DFT-r2SCAN run on Co2HfGa in Fm-3m finished: total magnetic moment per formula unit = 0.00 Bohr magnetons
DFT (LDA) run on Ba2MnIn2O6 in R-3m (remark: another spin order may be lower) finished: total spin moment = 2.99 μB per formula unit
DFT-r2SCAN run on FeScO3 in R32 (remark: not the ground state) finished: total magnetic moment = 5.0 μB per formula unit
DFT-r2SCAN run on NiAuSe2 in P21/m finished: total magnetic moment per formula unit = 0.00 Bohr magnetons
DFT-r2SCAN run on ScNbSi in Pnma (remark: the magnetic order is undecided) finished: net magnetic moment = 0.58 μB per formula unit
DFT-r2SCAN run on UOs3Si2 in P6/mmm (remark: the magnetic order is undecided) finished: total spin moment = 1.69 μB/formula unit
r2SCAN+U+rVV10 run on α-MnMoO4-type CrVO4 in C2/m finished: total magnetic moment = 0.00 μB/formula unit
DFT-r2SCAN run on PtAu2O5 in Cmmm finished: net magnetic moment = 0.00 μB/formula unit
DFT-PBEsol run on Heusler MnFe2Si (remark: other calculations of this phase find no net moment) finished: net magnetic moment = 3.00 μB/formula unit
DFT-r2SCAN run on Ti3Cu2C2 in R-3m finished: net magnetic moment = 0.00 μB per formula unit
DFT-r2SCAN run on Na13Sn3Te2 in I4/mmm finished: total spin moment per formula unit = 0.00 μB
r2SCAN+U run on Ba3Mn2TiO9 in R-3m finished: total magnetic moment = 0.00 μB per formula unit
r2SCAN+rVV10 run on NiMo3Te4 in P1 finished: net magnetic moment = 0.00 μB/formula unit
DFT-r2SCAN run on β-MnS in F-43m finished: total magnetic moment = 0.00 μB per formula unit
DFT-r2SCAN run on CdGa4P4S in R3m finished: total spin moment = 0.00 μB per formula unit
r2SCAN+rVV10 run on Ca2MnO3 in Immm finished: magnetic moment = 0.00 μB/formula unit